crystal, space group, case, theory, result
rhombohedral HfTi₂N₂, "R3̄m, No. 166", -, "PBEsol+DMFT at 600 K with a fixed double counting, paramagnetic", DMFT gap in the paramagnetic phase 0.0 eV; DMFT mass enhancement 1.20; DMFT electronic specific heat coefficient per formula unit 5.3 mJ/(mol K²); instantaneous local moment from dynamical mean-field theory 1.546 Bohr magnetons; long-lived local magnetic moment (DMFT) 0.10 Bohr magnetons
tetragonal Zr₃Co₂Pd₂In₂Sb, "I4̄m2, No. 119", "double counting: fixed, bands: r2scan, kelvin: 600", "r2SCAN+DMFT at 600 K with a fixed double counting, paramagnetic", DMFT gap in the paramagnetic phase 0.0 eV; largest dynamically screened local magnetic moment along a single axis in the paramagnetic phase (DMFT) 1.06 Bohr magnetons; largest DMFT instantaneous on-site magnetic moment (z component) 1.62 Bohr magnetons
La2YFe4Rh2Si6, I4/mmm, "double counting: fixed, bands: pbesol, kelvin: 600", "PBEsol+DMFT at 600 K with a fixed double counting, paramagnetic", DMFT gap in the paramagnetic phase 0.0 eV; DMFT mass enhancement 1.70; DMFT electronic specific heat coefficient per formula unit 51.0 mJ/(mol K²); largest dynamically screened local magnetic moment along a single axis in the paramagnetic phase (DMFT) 0.70 Bohr magnetons; largest DMFT instantaneous on-site magnetic moment (z component) 1.90 Bohr magnetons
tetragonal V₂CoC₂, "I4/mmm, No. 139", "double counting: fixed, bands: pbesol, kelvin: 600", "PBEsol+DMFT at 600 K with a fixed double counting, paramagnetic", DMFT gap in the paramagnetic phase 0.0 eV; DMFT mass enhancement 2.57; DMFT electronic specific heat coefficient per formula unit 31.9 mJ/(mol K²); largest dynamically screened local magnetic moment along a single axis in the paramagnetic phase (DMFT) 0.78 Bohr magnetons; largest DMFT instantaneous on-site magnetic moment (z component) 1.73 Bohr magnetons
orthorhombic Ca₂Ru₃Ir₂B₄, "Fmmm, No. 69", -, "r2SCAN+DMFT at 600 K with a fixed double counting, paramagnetic", DMFT gap in the paramagnetic phase 0.0 eV; DMFT mass enhancement 1.07; DMFT electronic specific heat coefficient per formula unit 14.2 mJ/(mol K²); largest DMFT instantaneous on-site magnetic moment (z component) 1.42 Bohr magnetons; largest dynamically screened local magnetic moment along a single axis in the paramagnetic phase (DMFT) 0.09 Bohr magnetons